Computed values

When Pd3Pt4Al2 in C2/m is calculated with r2SCAN meta-GGA, the volume of the conventional unit cell is 265.3 Å³, the number of atoms in the cell is 18 and the volume per atom is 14.74 Å³.
We ran GGA-PBEsol on ZnGeP2 in C222 and found that its unit cell volume is 157.3 Å³ and its number of atoms in the cell is 8.
When Au4Nb in Fmmm, No. 69 is calculated with GGA-PBEsol (remark: doubtful: it relaxed to a cell whose proportions differ from the given one's by over 8%), the unit cell volume (20 atoms) is 340.0 Å³.
When FeTlB2O6 in R-3, No. 148 is calculated with PET-OMat-S (machine-learned potential) (remark: not the ground state), the cell volume (hexagonal axes, Z = 3) is 317.5 Å³ and the volume per atom is 10.58 Å³.
We ran HSE06 hybrid DFT on KSrYB2O6 in R3m, No. 160 and found that its unit cell volume (hexagonal axes, 33 atoms) is 434.6 Å³.
We ran DFT-LDA on cubic perovskite SnPbO3 in Pm-3m, No. 221 and found that its unit cell volume is 65.79 Å³, its number of formula units Z is 1 and its volume per atom is 13.16 Å³.
When Al5Nb12SiC6 in P-62m, No. 189 is calculated with r2SCAN meta-GGA, the cell volume (Z = 1) is 345.3 Å³ and the volume per atom is 14.39 Å³.
When Al3Ga2N5 in I4/mmm, No. 139 is calculated with LAK, the unit cell volume is 176.0 Å³ and the number of formula units Z is 2.
We ran GGA-PBEsol on BiNaOTe in P4/nmm, No. 129 and found that its cell volume V (Z = 2) is 176.6 Å³.
When NiFeP in P-62m, No. 189 is calculated with HSE06 hybrid DFT (remark: doubtful), the cell volume V is 106.6 Å³ and the number of atoms in the cell is 9.
When Sr2CN2H2 in P-3m1, No. 164 is calculated with r2SCAN meta-GGA, the unit cell volume (7 atoms) is 118.9 Å³.
When MnMoWV in P-43m, No. 215 is calculated with MACE-MPA-0 (machine-learned potential), the cell volume V (16 atoms) is 227.7 Å³.
We ran r2SCAN meta-GGA on SnGeO4 in C2/m, No. 12 and found that its unit-cell volume is 315.8 Å³ and its number of formula units Z is 4.
We ran GGA-PBE on NaFe4Sb12 in Im-3 and found that its cell volume is 779.6 Å³, its number of formula units Z is 2 and its volume per atom is 22.93 Å³.
We ran r2SCAN meta-GGA on Ru2CaAs2 in I4/mmm, No. 139 and found that its unit cell volume is 181.4 Å³ and its number of atoms in the cell is 10.
When CuSr2Si2O7 in P-421m, No. 113 is calculated with r2SCAN meta-GGA, the volume of the unit cell (Z = 2) is 333.3 Å³.
We ran N12 on SnPdAu in F-43m, No. 216 and found that its unit cell volume (Z = 4) is 248.6 Å³.
When AlGaN2 in Pm, No. 6 is calculated with PET-OMat-S+D3(BJ) (machine-learned potential), the volume of the conventional unit cell is 106.2 Å³ and the number of atoms in the cell is 12.
We ran r2SCAN+U on V3K3O8 in P-3m1, No. 164 and found that its unit cell volume is 203.3 Å³, its number of atoms in the cell is 14 and its volume per atom is 14.52 Å³.
We ran PET-OMAD-S+D3(BJ) (machine-learned potential) on Sc4ZnCdO8 in F-43m, No. 216 and found that its unit cell volume is 677.1 Å³, its number of atoms in the cell is 56 and its volume per atom is 12.09 Å³.
When Rh2CaGe2 in I4/mmm, No. 139 is calculated with r2SCAN-L, the unit cell volume (10 atoms) is 181.1 Å³.
We ran SevenNet-l3i5 (machine-learned potential) on Nb2Zr2CN3 in Imm2, No. 44 and found that its unit cell volume is 196.8 Å³, its number of atoms in the cell is 16 and its volume per atom is 12.30 Å³.
When L12 PtFe3 in Pm-3m, No. 221 is calculated with r2SCAN meta-GGA, the unit cell volume (Z = 1) is 52.43 Å³.
When pyrochlore Ti2La2O7 is calculated with r2SCAN meta-GGA, the cell volume (88 atoms) is 1133 Å³ and the volume per atom is 12.88 Å³.